DFT results

Calculations on La₄Ru₂Cu (Cm) with r²SCAN yield a minimum La–Ru interatomic distance of 2.72 Å, a minimum Ru–Cu interatomic distance of 2.83 Å and a minimum La–Cu interatomic distance of 2.98 Å.
Calculations on CaAlPO (Pmc2₁) with r²SCAN yield a minimum Al–O interatomic distance of 1.81 Å, a minimum Al–P interatomic distance of 2.35 Å and a minimum Ca–O interatomic distance of 2.37 Å.